formula; symmetry; theory; remark; result
matlockite-type bismuth oxide iodide; -; HSE06+D3; -; magnetic moment per formula unit 0.00 μB
Mn3SiO8; C2/m, No. 12; DFT-HSE06; -; net moment per formula unit 0.00 μB
SrWP2; P31m, No. 157; r2SCAN+rVV10; -; net moment per formula unit 0.00 μB
cadmium hydroxyfluoride (Cd(OH)F); R3m, No. 160; r2SCAN+rVV10; -; total magnetic moment per formula unit 0.00 μB
TlAuHfO5; P4212, No. 90; DFT-r2SCAN; -; magnetic moment 0.00 μB per formula unit
magnesium metagermanate ilmenite; -; r2SCAN+rVV10; -; net moment per formula unit 0.00 μB
V2Ni7Si; C2/m, No. 12; DFT-PBE; -; total magnetic moment 0.00 μB/formula unit
CaBe2Ge2-type UCo2P2; -; DFT (LDA); other calculations of this phase find no net moment; magnetic moment per formula unit 2.06 μB